{"formula": "Cs₇Ag₄ intermetallic", "sg": "C2/m", "case": "(11-6) facet", "xc": "DFT (PBEsol)", "surface energy per unit area [J/m2]": 0.14}
{"formula": "TlAt(001) surface", "sg": "Fm-3m", "case": "3.5 Å thick layer", "xc": "DFT-LDA", "remark": "doubtful: it includes the strain energy of another functional's geometry", "surface energy per unit area [J/m2]": 0.19}
{"formula": "Mg2Ag3In", "sg": "P-3m1", "case": "(11-20) surface, 4.7 Å film", "xc": "PET-MAD-S 1.6 (machine-learned potential)", "surface energy per unit area [J/m2]": 0.80}
{"formula": "silver zinc indium telluride AgZnInTe₃", "sg": "C222", "case": "(031) facet", "xc": "r2SCAN meta-GGA", "surface energy per unit area [J/m2]": 0.29}
{"formula": "Sn₂Se₃S(10-1) surface", "sg": "P-1", "case": "terminated by 2 Se (out of Sn₂Se₃) over Sn₂Se (out of Sn₂Se₃) and S", "xc": "r2SCAN+rVV10", "surface energy per unit area [J/m2]": 0.36}
{"formula": "Cr3Si-type Nb₃Si(210) surface", "xc": "r2SCAN meta-GGA", "surface energy per unit area [J/m2]": 2.23}
{"formula": "Tl₂CdGeTe₄(100) surface", "sg": "I-42m", "xc": "r2SCAN+rVV10", "surface energy per unit area [J/m2]": 0.32}
{"formula": "Ag2AlBSe4", "sg": "I-4", "case": "(110) surface", "xc": "r2SCAN meta-GGA", "surface energy per unit area [J/m2]": 0.52}